Rb2TeSe4 (C2/m, monoclinic)
functional: r2SCAN+rVV10
cell volume V: 448.3 Å³
number of formula units Z: 2

Ni2BiSbO8 (Imm2, orthorhombic)
functional: SevenNet-0 (machine-learned potential)
cell volume V (Z = 2): 283.8 Å³
volume per atom: 11.83 Å³

GeSb2Te4 (C2/m, monoclinic)
functional: DFT-PBE
conventional cell volume (Z = 2): 425.3 Å³

Li2ZnGe (F-43m, cubic)
functional: BLYP
unit cell volume (Z = 4): 246.2 Å³

Mg2Bi3SbO12 (Cmm2, orthorhombic)
functional: SevenNet-l3i5 (machine-learned potential)
unit cell volume: 466.7 Å³
number of atoms in the cell: 36

Xe (P63/mmc, hexagonal)
functional: HSE06+D3
conventional cell volume: 144.6 Å³
number of atoms in the cell: 2

BaMnFeAs2 (I-4m2)
functional: DFT-r2SCAN
unit cell volume (10 atoms): 223.0 Å³

Ta3HfC4 (Pmmm, orthorhombic)
functional: WC
unit cell volume (Z = 1): 90.31 Å³